Calculated properties

At the Boltzmann equation in r2SCAN+rVV10, with Te's mass set to 79 level, ordered MgTe0.5Se0.5 [R3m, no. 160] (temperature: 300, mass of: Te, mass: 79.0) shows a relative coherence contribution to the lattice thermal conductivity at 300 K (BTE, r2SCAN, one element's mass changed) of 0.50 %, a Γ_4ph/Γ_total of heat-carrying phonons at 300 K (r2SCAN, BTE, mass of one element changed) of 17.4 %, a mean free path Λ50 at which the normalized cumulative κ_lat reaches 0.5 (r²SCAN BTE, one element's mass modified, T = 300 K) of 86.9 nm, a lattice thermal conductivity along the a axis at 300 K from the Boltzmann transport equation in r2SCAN with the atomic mass of one element changed of 15.72 W/(m K), a b-axis lattice thermal conductivity at 300 K (BTE, r2SCAN) with the atomic mass of one element changed of 15.72 W/(m K) and a r²SCAN Boltzmann transport lattice thermal conductivity κ_lat along c at 300 K with an artificial mass for one element of 14.16 W/(m K).